First-principles data

Q: What does r²SCAN+rVV10 give for hexagonal BaNiZn in P63/mmc?
A: The conventional cell volume (6 atoms) is 144.9 Å³.

Task: estimate the PET-OMat-S+D3(BJ) (machine-learned potential) result for trigonal C2PdRb2 in P-3m1.
Answer: volume of the unit cell 131.2 Å³, number of atoms in the cell 5 and volume per atom 26.25 Å³

Task: estimate the r²SCAN+rVV10 result for tetragonal BaGa3Sn in I4mm.
Answer: unit cell volume (Z = 2) 245.0 Å³

Q: What does DFT (r2SCAN) give for orthorhombic FKNb2O6Sr in Imma?
A: The unit cell volume (Z = 4) is 605.9 Å³ and the volume per atom is 13.77 Å³.

Task: estimate the PET-OMAD-S (machine-learned potential) result for orthorhombic InZnZr2 in Pmmm.
Answer: unit cell volume 78.14 Å³ and number of formula units Z 1

Task: estimate the DFT (r2SCAN) result for orthorhombic BrNbO2 in Cmcm.
Answer: cell volume 320.6 Å³ and number of atoms in the cell 16

Task: estimate the r²SCAN+rVV10 result for triclinic Cl8CsH2Ta in P-1.
Answer: cell volume (12 atoms) 300.5 Å³

Task: estimate the PET-OMAD-S (machine-learned potential) result for tetragonal NbP in I41md.
Answer: conventional cell volume (8 atoms) 124.6 Å³ and volume per atom 15.57 Å³

Task: estimate the DFT (r2SCAN) result for hexagonal BeCd3 in P63/mmc.
Answer: unit cell volume (Z = 2) 150.8 Å³

Q: What does r²SCAN+rVV10 give for CsY3Sc2Zr3N9 in P3m1?
A: The conventional cell volume is 248.4 Å³ and the number of atoms in the cell is 18.

Q: What does DFT (LDA) give for Mg7ZnSn4 in P-43m?
A: The volume of the conventional unit cell is 290.4 Å³ and the number of formula units Z is 1.

Q: What does DFT-PBEsol give for CdZn2Te3 in Cmc21?
A: The unit-cell volume (24 atoms) is 715.8 Å³.

Q: What does hybrid DFT (HSE06) give for tetragonal MgN2Sn in I41/amd?
A: The unit cell volume is 176.8 Å³, the number of formula units Z is 4 and the volume per atom is 11.05 Å³.

Task: estimate the DFT (r2SCAN) result for trigonal ordered GaP0.25As0.75 in P3m1.
Answer: volume of the unit cell (8 atoms) 177.0 Å³

Q: What does SevenNet-l3i5 (machine-learned potential) give for Ca2MgRhO6 in R-3?
A: The unit-cell volume (hexagonal axes) is 355.1 Å³, the number of formula units Z is 3 and the volume per atom is 11.84 Å³.

Task: estimate the DFT (r2SCAN) result for cubic MnRh in Pm-3m.
Answer: cell volume V (Z = 1) 27.61 Å³ and volume per atom 13.80 Å³

Q: What does MACE-MPA-0+D3(BJ) (machine-learned potential) give for monoclinic AsGa6P5 in Cm?
A: The volume of the conventional unit cell (Z = 2) is 495.6 Å³.

Q: What does r²SCAN+rVV10 give for monoclinic CsCuPo3Th in P21/m?
A: The volume of the conventional unit cell is 473.8 Å³ and the number of formula units Z is 2.

Q: What does r²SCAN+rVV10 give for orthorhombic BaGe2N5Nb in P212121?
A: The conventional cell volume is 552.6 Å³ and the number of formula units Z is 4.

Q: What does DFT (r2SCAN) give for tetragonal Au2BaF2S2Sr in P4mm?
A: The volume of the unit cell is 158.1 Å³, the number of formula units Z is 1 and the volume per atom is 19.77 Å³.

Q: What does PET-OMat-S (machine-learned potential) give for trigonal BeCdS4Zn2 in P3m1?
A: The conventional cell volume (8 atoms) is 161.0 Å³.

Task: estimate the DFT (r2SCAN) result for Er2Cu3Si in Pmm2.
Answer: unit cell volume 105.5 Å³, number of atoms in the cell 6 and volume per atom 17.59 Å³

Task: estimate the DFT-PBEsol result for trigonal Al2As3In4Sb3 in P3m1.
Answer: unit cell volume (12 atoms) 355.1 Å³

Q: What does DFT-PBEsol give for ScGaAl3As5 in Imm2?
A: The unit cell volume is 475.0 Å³, the number of formula units Z is 2 and the volume per atom is 23.75 Å³.